DFT results

FeB-type MnB in Pnma by DFT (r2SCAN) => average linear thermal expansion coefficient at room temperature 7.1 ppm/°C, mean α_L (300–1000 K) 9.0 ppm/°C, direction-averaged linear thermal expansivity at room temperature from a full quasi-harmonic calculation 7.3 ppm/°C, thermal expansivity due to electrons 0.1 ppm/°C, Gruneisen constant at room temperature 1.53, rate of pressure rise with temperature at constant volume at room temperature 5.3 MPa/K
zinc blende GaN in F-43m by DFT (r2SCAN) => average linear thermal expansion coefficient at room temperature 3.8 ppm/°C, mean α_L (300–1000 K) 5.4 ppm/°C, direction-averaged linear thermal expansivity at room temperature from a full quasi-harmonic calculation 3.9 ppm/°C, Gruneisen constant at room temperature 0.87, rate of pressure rise with temperature at constant volume at room temperature 2.2 MPa/K, volumetric expansion from zero-point vibrations relative to the static lattice 0.69 % of volume; vs experiment: GaN (2H, P63mc): linear thermal expansion coefficient 5.6 10⁻⁶/K
Zr2Ga intermetallic in I4/mcm by DFT (r2SCAN) => average linear thermal expansion coefficient at room temperature 9.2 ppm/°C, mean α_L (300–1000 K) 9.8 ppm/°C, direction-averaged linear thermal expansivity at room temperature from a full quasi-harmonic calculation 9.6 ppm/°C, thermal expansivity due to electrons 0.3 ppm/°C, Gruneisen constant at room temperature 1.53, rate of pressure rise with temperature at constant volume at room temperature 3.0 MPa/K